DFT results

PBEsol gives hexagonal Hf4ZnC3 (#194) a calculated Eg of 0.00 eV.

r2SCAN predicts that orthorhombic ScRuSb (#62) has a mean Sc Bader volume of 11.6 Å^3, a mean Ru Bader volume of 21.5 Å^3 and a mean Sb Bader volume of 24.4 Å^3.

r²SCAN+rVV10 gives Na3SrEu2Sb2As (Amm2) a principal component of the electric field gradient at the arsenic site of -2.20 ×10²¹ V/m², a (Vxx − Vyy)/Vzz at the As site of 0.85, an abs(CQ) for As of 16.6 MHz and a highest As NQR frequency of 9.24 MHz.

HSE06+SOC gives Ag2HgSiSeS3 (Cm) an undoped thermopower at 900 K with ∇T along the direction of best electrical conduction of -320 uV/K, a Seebeck coefficient α without doping (second most conductive axis, T = 900 K) of -600 uV/K and a thermoelectric power of the undoped crystal along its least conducting principal axis at 900 K of -683 uV/K.